Calculations on MnRuPdAl (F4̄3m) with r2SCAN+SOC (remark: not the ground state) yield a magnetic moment per formula unit of 4.15 μB.
With r2SCAN+rVV10, we obtain for Y₄MgAg₃ (Im3̄m) a net moment per formula unit of 0.00 μB.
With r2SCAN+U, we obtain for Cu₂VO₃ (P6̄2c) a magnetic moment of 0.00 μB per formula unit.
Calculations on Fe4Ni (C2/m) with LDA (remark: other calculations of this phase find no net moment) yield a magnetic moment of 10.97 μB per formula unit.
Calculations on LiRhCo₂C (P4/mmm) with LDA (remark: another spin order may be lower) yield a total spin moment of 1.84 μB/formula unit.
With PBEsol, we obtain for Ti₃SnC (Pm3̄m) a total spin moment per formula unit of 0.00 μB.
With r²SCAN, we obtain for Cu3NbO4 (P2/c) a magnetic moment of 0.00 μB/formula unit.
Calculations on orthorhombic germanium(II) sulfide with r2SCAN+rVV10 yield a total magnetic moment per formula unit of 0.00 μB.
With HSE06, we obtain for NaMnF3 (Pnma) a net magnetic moment of 0.00 μB per formula unit.
With PBE+U, we obtain for Hf₂TiVO₈ (Cm) (remark: another spin order may be lower) a net magnetic moment of 1.00 μB per formula unit.
With r²SCAN, we obtain for Ir₃Ge₅Si₂ (I4/mmm) a total spin moment per formula unit of 0.00 μB.
Calculations on YTiGe (P4/nmm) with PBEsol yield a magnetic moment per formula unit of 0.00 μB.